Task: estimate the r2SCAN result for Na<sub>6</sub>Zr<sub>14</sub>N<sub>21</sub> [P-3].
Answer: unit cell volume (Z = 1) 546.1 Å³ and volume per atom 13.32 Å³

Task: estimate the r2SCAN result for Zr<sub>2</sub>AsN<sub>2</sub> [C2/c].
Answer: conventional cell volume (40 atoms) 637.6 Å³

Q: What does r²SCAN+rVV10 give for YSi3 [R-3m]?
A: The volume of the conventional unit cell (hexagonal axes, Z = 6) is 477.6 Å³.

Q: What does rigid-ion Morse (force field) give for BaSrO<sub>2</sub> [R-3m]?
A: The cell volume (hexagonal axes) is 225.6 Å³ and the number of formula units Z is 3.

Q: What does LDA give for TiSe [P6<sub>3</sub>/mmc]?
A: The volume of the conventional unit cell (4 atoms) is 64.59 Å³.

Task: estimate the r²SCAN+rVV10 result for BaS2 [C2/c].
Answer: volume of the conventional unit cell 350.4 Å³ and number of formula units Z 4

Task: estimate the r2SCAN result for orthorhombic MnNiGe [Pnma].
Answer: unit cell volume 158.0 Å³ and number of formula units Z 4

Q: What does r²SCAN+U give for CrTiO<sub>3</sub> [P-1]?
A: The unit-cell volume (Z = 2) is 102.7 Å³.

Q: What does r2SCAN give for Li<sub>3</sub>Zn [P4/mmm]?
A: The volume of the conventional unit cell (4 atoms) is 69.20 Å³.

Task: estimate the AM05 result for alpha-NiS [P63/mmc].
Answer: unit-cell volume (4 atoms) 50.80 Å³ and volume per atom 12.70 Å³

Task: estimate the MEAM (force field) result for awaruite (Ni<sub>3</sub>Fe).
Answer: volume of the conventional unit cell 44.88 Å³, number of formula units Z 1 and volume per atom 11.22 Å³

Q: What does PBEsol give for Mn<sub>2</sub>SbVO<sub>6</sub> [P2<sub>1</sub>/c] (remark: not the ground state)?
A: The unit cell volume (20 atoms) is 213.4 Å³.